Computed values

brownmillerite Ca2Fe2O5 | HSE06+D3 | B_0: 145 GPa
W2RuPt (space group No. 123) | r2SCAN | B_0: 329 GPa
Li3MgBe2P3 (space group No. 107) | r2SCAN | B_0: 67 GPa
Hf5MoNi4 (space group No. 123), on the lattice of Hf5MoRu4 | r2SCAN | B_0: 128 GPa
La3Pd13B2 (space group No. 191) | r2SCAN | B_0: 139 GPa
Sr2CuZn3Ge4 (space group No. 115) | r2SCAN | B_0: 68 GPa
Ag3Sn2GeTe6 (space group No. 12) | r²SCAN+rVV10 | B_0: 61 GPa
PbFCl-type LaSF | r2SCAN | B_0: 99 GPa
Ni4Rh4Ga (space group No. 139) | r2SCAN | B_0: 212 GPa
Sc2Pt2Al (space group Immm), on the lattice of Sc2Co2Al | r2SCAN | B_0: 253 GPa
KPdF6 (space group No. 166) | r2SCAN | B_0: 25 GPa
Gd3Ru2Ge3 (space group No. 63) | r2SCAN | B_0: 101 GPa
La2NiMnO6 (space group No. 2) | r²SCAN+U | B_0: 122 GPa
Li4Mn2(CO3)3(O2)3 (space group No. 161) | r²SCAN+U | B_0: 72 GPa
Ti4SiN3 (space group R-3m) | r2SCAN | B_0: 234 GPa
VNbO5 (space group No. 129) | rVV10 | B_0: 70 GPa